Computed values

Pb2CdSn3Se6 (space group C2/m); MACE-MPA-0 (machine-learned potential); unit cell volume: 674.3 Å³; number of atoms in the cell: 24